DFT results

DFT-r2SCAN predicts that Tl2AgF8 in C2/m has an energy above the ground-state hull of 38 meV per atom, a cohesive energy of 3.06 eV per atom, a ρ_calc of 6.92 g/cm3 and a heat of formation with spin-orbit effects included of -1.759 eV per atom.